Computed values

| crystal | space group | method | remark | result |
|---|---|---|---|---|
| rhombohedral CdSnS₃ | R-3, #148 | rVV10 | without LO-TO splitting | ω_max(Γ) 316 cm-1 |
| triclinic CaAgF₅ | P-1, #2 | hybrid DFT (HSE06) | - | E_form -2.27 eV per atom |
| tetragonal MoPt₃ | I4/mmm, #139 | DFT (r2SCAN) | - | main component Vzz of the EFG tensor at Mo 1.87 ×10²¹ V/m²; Mo quadrupolar asymmetry parameter ηQ 0.00; Mo quadrupolar coupling magnitude 0.997 MHz; highest nuclear quadrupole resonance frequency of molybdenum 0.299 MHz |
| Mg2In5Ga | Cmcm | DFT (r2SCAN) | - | Ga quadrupolar coupling magnitude 19.4 MHz; highest nuclear quadrupole resonance frequency of gallium 10.2 MHz |
| trigonal SbTeCl | P3m1, #156 | r2SCAN+rVV10 | - | ΔE_hull 4 meV atom⁻¹; atomization energy per atom 2.76 eV per atom; ρ 5.06 g/cm3; formation energy with SOC -0.546 eV per atom |
| Ca3La2Au2 | C2/m | DFT (r2SCAN) | - | mean net atomic charge of Ca from Bader analysis 1.22 e; mean net atomic charge of La from Bader analysis 0.40 e; mean net atomic charge of Au from Bader analysis -2.23 e |
| NaYFe2C4 | Amm2 | DFT (r2SCAN) | - | ρ 4.46 g/cm3; decomposition energy ΔEd (compound minus competing phases) 211 meV atom⁻¹; atomization energy per atom 5.57 eV per atom; DOS at EF 0.34 per eV per atom |
| Ca3Ga11 | Immm | DFT (r2SCAN) | - | imaginary part of the interband dielectric function at 3 eV 18; imaginary part of the interband dielectric function at 5 eV 5.1 |